By experiment, one obtains for Ag42In42Yb16 (icosahedral quasicrystal) a Sommerfeld coefficient of 1.5 ×10⁻⁴ k_B/K per atom.
Measurements on Ni76.41Al23.59 (Pm-3m, Cu3Au type, zero field, linear C/T vs T^2) yield a Sommerfeld coefficient of 9.7 ×10⁻⁴ k_B/K per atom.
Measurements on Al65Cu20Ru15 (icosahedral quasicrystal) yield a Sommerfeld coefficient of 0.13 ×10⁻⁴ k_B/K per atom.